rubidium tetrachloroaurate(III) in C2/c, no. 15
functional: BLYP
volume of the conventional unit cell (Z = 4): 859.0 Å³
volume per atom: 35.79 Å³